Simulation summary

[r²SCAN+rVV10] HfScP2 (P4/nmm): volume of the unit cell (8 atoms) = 144.7 Å³
[r²SCAN+rVV10] Th3O5S (P-3m1): volume of the unit cell = 303.3 Å³, number of formula units Z = 2, volume per atom = 16.85 Å³
[DFT-HSE06] Bi2Ga2Pt4Zr3Hf (C2): volume of the unit cell = 506.5 Å³, number of atoms in the cell = 24
[r²SCAN+D4] ErSeI (Pmmn): volume of the unit cell = 210.4 Å³, number of atoms in the cell = 6